Simulation summary

B2 HfNi (space group Pm-3m, cubic)
functional: N12-SX
remark: doubtful: it includes the strain energy of another functional's geometry
energy relative to the P31m phase: 22.29 meV atom⁻¹